Computed values

| Compound | Space group | Functional | Result |
|---|---|---|---|
| InGaO₃ | R3c | DFT (PBEsol) | conventional cell volume (hexagonal axes) 331.9 Å³; number of formula units Z 6; volume per atom 11.06 Å³ |
| TlCaMoCl₆ | P3̄1c | r²SCAN+U+rVV10 | conventional cell volume (Z = 2) 534.8 Å³; volume per atom 29.71 Å³ |
| NaSc₂Ti₄Nb₄N₁₁ | P6₃mc | r2SCAN meta-GGA | conventional cell volume (44 atoms) 461.1 Å³ |
| Cs₂Li₂SeTe | P4mm | AM05 | conventional cell volume 192.3 Å³; number of formula units Z 1; volume per atom 32.04 Å³ |
| BaB2Se4 | I422 | DFT (PBE) | conventional cell volume (14 atoms) 354.1 Å³ |
| TiVC | R3m | DFT (PBEsol) | conventional cell volume (hexagonal axes) 105.4 Å³; number of atoms in the cell 9; volume per atom 11.71 Å³ |
| BaVS3 | P63/mmc | DFT (PBEsol) | conventional cell volume (10 atoms) 209.2 Å³; volume per atom 20.92 Å³ |
| K2PdAt4 | P4/mmm | r²SCAN+rVV10 | conventional cell volume (Z = 1) 305.3 Å³ |